DFT results

At the r2SCAN level, ScCu₂Au (space group No. 139) shows a nearest neighbours (Cu–Au) of 2.75 Å and a nearest neighbours (Sc–Cu) of 2.75 Å.
According to r2SCAN, Na₆InSn₂ (space group No. 166) has an interband ε2 (0.5 eV) of 9.6, an interband ε2 (0.75 eV) of 10, an interband ε2 (1 eV) of 9.8, an interband ε2 (1.25 eV) of 12, an interband ε2 (1.5 eV) of 20 and an interband ε2 (2 eV) of 12.
At the HSE06 with spin–orbit coupling level, hole transport in anti-Ruddlesden-Popper Ba₄Sb₂O shows a Seebeck coefficient at 600 K (doping 1e+18 per cm³) of 492 μV/K, a Seebeck coefficient at 600 K (doping 1e+19 per cm³) of 297 μV/K, a Seebeck coefficient at 600 K (doping 1e+20 per cm³) of 127 μV/K and a Seebeck coefficient at 600 K (doping 1e+21 per cm³) of 52 μV/K.
At the r2SCAN level, LaAu₃C₃ (space group No. 11) shows a formation energy of -0.4 eV/atom.